compound, symmetry, method, total magnetic moment [μB/formula unit]
Ba2ThHfO6, #12, r2SCAN, 0.00
LiLaPo2, #166, r2SCAN+rVV10, 0.00
Lu6Th2V5Re3B32, #6, r2SCAN, 0.01
perovskite SrOsO3, #62, r2SCAN, 2.0